Simulation summary

Formula, Symmetry, System, Method, Remark, Result
orthorhombic Mn2YB6, Immm, -, r2SCAN, "metallic, and in good metals electrons carry most of the heat", Pugh's ductility index (B/G) 1.16; P-wave velocity VP 9.13 km s⁻¹; transverse sound velocity 5.79 km s⁻¹; average sound speed v_avg 6.37 km s⁻¹; characteristic Debye temperature Θ 907 K; theoretical minimum κL 2.6 W/m-K
trigonal WMnBaO6, P312, -, vdW-DF-C09, doubtful, electron effective mass 3.05 m₀
triclinic ScSeS, P-1, -, r2SCAN + SOC, -, "Seebeck coefficient S (undoped, DOS scattering, 900 K) 348 μV K⁻¹"
(01-12) rhombohedral ScBiS2 surface, R-3m, "top layer S, then BiSc", r2SCAN, -, "surface relaxation Δz of the outer S atoms (relative to the slab center, outward positive) 0.07 Å"